First-principles data

WMoCo8Al2 (P3m1)
functional: DFT-r2SCAN
remark: doubtful
unit cell volume (12 atoms): 145.3 Å³

NbCo (#51)
functional: DFT-PBEsol
conventional cell volume (4 atoms): 54.63 Å³

Hf4ZrS9Se (#156)
functional: rev-vdW-DF2
unit cell volume: 335.1 Å³
number of formula units Z: 1

YAg (Cmcm)
functional: DFT-PBEsol
unit cell volume (Z = 4): 189.6 Å³

NaCoRhF6 (#149)
functional: r²SCAN+U
unit cell volume (9 atoms): 116.5 Å³

Mg6PdZn5 (#10)
functional: DFT-r2SCAN
cell volume (Z = 1): 203.6 Å³
volume per atom: 16.97 Å³

Ga3AlN3Sb (R3m)
functional: DFT-PBEsol
unit cell volume (hexagonal axes, Z = 3): 352.0 Å³
volume per atom: 14.67 Å³

VRuCoPd (Pmmm)
functional: DFT-r2SCAN
conventional cell volume (Z = 1): 50.90 Å³

Mg2ZnBN3 (P63/mmc)
functional: DFT-r2SCAN
cell volume (Z = 2): 169.3 Å³
volume per atom: 12.09 Å³

Ca2Rh2Ag (C2/m)
functional: DFT-r2SCAN
unit cell volume (Z = 2): 210.0 Å³

CsTlTiI6 (P312)
functional: r²SCAN+rVV10
unit-cell volume (9 atoms): 430.8 Å³

TlYbF3 (Pm-3m)
functional: DFT-PBEsol
remark: doubtful: two programs disagree under PBEsol
unit cell volume: 81.73 Å³
number of formula units Z: 1
volume per atom: 16.35 Å³

Cu4HgSn (#12)
functional: DFT-PBEsol
unit cell volume: 176.5 Å³
number of atoms in the cell: 12
volume per atom: 14.71 Å³

CeTh2S3 (#164)
functional: DFT-r2SCAN
unit cell volume (6 atoms): 142.0 Å³

In3NAsSb (#156)
functional: MACE-MPA-0 (machine-learned potential)
unit cell volume (Z = 1): 159.9 Å³

Sc2Hf3ZrZn6 (I4mm)
functional: PET-MAD-S 1.6 (machine-learned potential)
cell volume: 432.6 Å³
number of formula units Z: 2